Simulation summary

Q: What does DD-RSH-CAM give for a Mg-on-In substitution in ordered In0.125Al0.875N (space group Cm) (remark: further charges may be stable)?
A: The PL band width W(300 K) for electron capture by the 0 state is 0.62 eV.

Task: estimate the r²SCAN+rVV10 result for In2MgS4 (space group R-3m).
Answer: electron effective mass 0.21 m₀

Q: What does r²SCAN give for ScIn3O6 (space group Ibca)?
A: The mean atomic volume is 13 A^3/atom.

Task: estimate the PBEsol result for Nb5W (space group Cmmm).
Answer: N(E) within ~0.2 eV of E_F 1.224 states/eV per atom

Task: estimate the r²SCAN result for Er(ClO4)3 (space group P63/m).
Answer: energy separation ΔE to the next valence band 0.00 eV

Q: What does r²SCAN+SOC give for BiLaO4 (space group I41/a)?
A: The intrinsic Seebeck coefficient at 900 K is -806 μV K⁻¹.

Q: What does r²SCAN give for BaLaMn2S5 (space group P4/mmm) (remark: metallic, and in good metals electrons carry most of the heat)?
A: The Pugh's ratio B/G is 2.46, the longitudinal speed of sound is 4.67 km s⁻¹, the v_t is 2.40 km s⁻¹, the average sound velocity is 2.69 km s⁻¹, the characteristic Debye temperature Θ is 281 K and the κ_L,min is 0.65 W/(m·K).

Q: What does r²SCAN+rVV10 give for C11H8Cl4N3ORe (space group P-1)?
A: The enthalpy of formation is -0.2 eV/atom.

Task: estimate the r²SCAN result for TlUO2(HSeO3)(SeO3) (space group P21/c).
Answer: enthalpy of formation -1.6 eV/atom

Q: What does HISS give for YLiSSe (space group R3m)?
A: The incompressibility is 48 GPa.

Task: estimate the r²SCAN result for Sc4GeCAs (space group I4mm).
Answer: zz component of the Ge electric-field-gradient tensor in its principal axis system -5.32 ×10²¹ V/m², asymmetry parameter of the electric field gradient at Ge 0.00, magnitude of C_Q(Ge) 25.2 MHz, highest-frequency Ge NQR line 4.20 MHz, zz component of the C electric-field-gradient tensor in its principal axis system 0.86 ×10²¹ V/m² and asymmetry parameter of the electric field gradient at C 0.00

Q: What does r²SCAN+D3(BJ) give for AgNCO (space group P21/m) (at 3 GPa)?
A: The electron effective mass is 1.49 m₀.

Task: estimate the LAK result for AlYCO (space group R-3m) (remark: doubtful: it includes the strain energy of another functional's geometry).
Answer: enthalpy of formation -1.9 eV/atom

Q: What does r²SCAN give for AgZn (space group Cmcm)?
A: The Im ε_inter at ħω = 0.5 eV is 18, the Im ε_inter at ħω = 0.75 eV is 9.1, the Im ε_inter at ħω = 1 eV is 13, the Im ε_inter at ħω = 1.25 eV is 15, the Im ε_inter at ħω = 1.5 eV is 12 and the Im ε_inter at ħω = 2 eV is 11.

Q: What does HISS give for Ti3TaIr2 (space group Cmmm)?
A: The calculated E_gap is 0.0 eV.

Q: What does r²SCAN give for A15 PtV3 (space group Pm-3n)?
A: The shear modulus μ is 113 GPa, the E-modulus is 287 GPa, the transverse contraction ratio is 0.27, the crystal density is 10.5 g cm⁻³, the B is 212 GPa and the universal anisotropy index A^U is 0.26.

Task: estimate the r²SCAN result for Co2FeTi3 (space group P-3m1).
Answer: enthalpy of formation -0.4 eV/atom

Q: What does r²SCAN give for AuNi3La2As4 (space group P-4m2)?
A: The n(La 5d) per atom summed over filled states is 2.2, the n(La 4f) per atom summed over filled states is 0.2, the occupied La 4f band center relative to the Fermi level is -2.02 eV, the n(Ni 3d) per atom summed over filled states is 8.9, the occupied Ni 3d band center relative to the Fermi level is -2.04 eV and the n(Au 5d) per atom summed over filled states is 9.5.

Task: estimate the HSE06 result for Sr2CmNbO6 (space group P21/c).
Answer: calculated E_gap 4.0 eV

Q: What does HSE06+TS give for SrCaN (space group P3m1) (scheme: MBD-FI, parts: layers)?
A: The interlayer binding energy at the HSE06+TS level is 126.0 meV/Å².

Task: estimate the LDA result for AlInPAs (space group Pmm2) (under biaxial strain of -2.4% in the (010) plane).
Answer: mean atomic volume 23 A^3/atom

Q: What does r²SCAN+rVV10 give for HfLaSb (space group I4/mmm)?
A: The total magnetic moment per atom is 0.0 Bohr magnetons per atom.

Q: What does r²SCAN give for InScY2S6 (space group R3) (600 K)?
A: The ω at 50% κ_ph accumulation (100 nm grains) is 48 cm⁻¹ and the ω at 90% κ_ph accumulation (100 nm grains) is 127 cm⁻¹.

Task: estimate the GW (G0W0 from r²SCAN) result for ordered PbS0.25Te0.75 (space group R-3m) (under biaxial strain of -3% in the (0001) plane).
Answer: calculated minimum vertical band gap 0.723 eV